Simulation summary

r2SCAN+U predicts that cubic NaO$_3$W has a net magnetic moment of 0.00 μB per formula unit.
r2SCAN+U predicts that Sr2CoGe2O7 in P-421m has a total spin moment per formula unit of 0.00 μB.
r2SCAN+U predicts that LiPb2NiO6 in P1 has a total magnetic moment per formula unit of 1.0 μB.
r2SCAN meta-GGA predicts that AlPdSc in Pnma has a magnetic moment of 0.00 μB/formula unit.
r2SCAN meta-GGA gives Tl4AgGaTe4 in P-42m a magnetic moment of 0.00 μB per formula unit.
HSE06 hybrid DFT predicts that AlSc$_2$Ti in Fm-3m (remark: other calculations of this phase find no net moment) has a magnetic moment per formula unit of 4.08 μB.
r2SCAN+U gives Cu2PtO5 in C2/c a magnetic moment of 0.00 μB/formula unit.
r2SCAN meta-GGA predicts that KLi5Nb6O12 in P63/mmc has a net magnetisation of 0.00 μB per formula unit.